{"compound": "Fe3As", "space_group": "P63/mmc", "method": "r²SCAN", "highest magnetic moment on any atom [Bohr magnetons]": 2.78, "saturation magnetization [T]": 1.88, "magnitude of the spin polarization at the Fermi level [%]": 37, "E(lowest non-FM order) − E(FM) [meV per magnetic atom]": 58}
{"compound": "trippkeite CuAs2O4", "method": "r²SCAN+D4, Reuss's bound, as under hydrostatic pressure", "bulk elastic modulus [GPa]": 37}
{"compound": "VAgF5", "space_group": "C2/c", "method": "r²SCAN+U", "V_zz at the Ag nucleus [×10²¹ V/m²]": -2.48, "Ag quadrupolar asymmetry parameter η_Q": 0.01, "V_zz at the V nucleus [×10²¹ V/m²]": -6.92, "V quadrupolar asymmetry parameter η_Q": 0.04, "V quadrupolar coupling magnitude [MHz]": 8.70, "highest NQR transition frequency for V [MHz]": 1.86}
{"compound": "Hg4MgSe5", "space_group": "I-4m2", "system": "(103)-oriented surface, Se-terminated, with Hg and Se beneath", "method": "r²SCAN+rVV10", "work function [eV]": 6.32}